DFT results

Crystal & Space group & Theory & Remark & Result \\
\hline
Fe3GaSi2 & P6/mmm & DFT-r2SCAN & - & total magnetic moment per formula unit 0.00 μB \\
HfTaNbC3 & Imm2 & DFT-PBEsol & - & magnetic moment per formula unit 0.00 μB \\
NiAs-type BeTe & P63/mmc & r2SCAN+rVV10 & - & total magnetic moment per formula unit 0.00 μB \\
Am3 Nb1 O6 & P21/c & DFT-r2SCAN & - & magnetic moment 0.00 μB/formula unit \\
LaBiO4 & P21/c & DFT-r2SCAN & - & total magnetic moment per formula unit 0.00 μB \\
F2 N2 Te2 Th3 & P-3m1 & DFT-r2SCAN & - & total spin moment 0.00 μB per formula unit \\
Li4GaRuO6 & C2 & DFT-r2SCAN & - & total magnetic moment per formula unit 0.00 μB \\
La4TiSn8 & Pmm2 & DFT-r2SCAN & - & total magnetic moment 0.00 μB/formula unit \\
Fe2 Mn1 Ni2 Pt1 & P2/m & GAM & another spin order may be lower & magnetic moment 11.06 μB/formula unit \\
La2 Si2 Y1 & P4/mbm & DFT-r2SCAN & - & net magnetic moment 0.6 μB/formula unit \\
B2 Co1 Ge1 O6 & R-3 & PBE+U & the magnetic order is undecided & total magnetic moment 0.00 μB/formula unit \\
Al1 Eu2 Ru2 & Cmce & PBE+U & another spin order may be lower & magnetic moment per formula unit 14.15 μB \\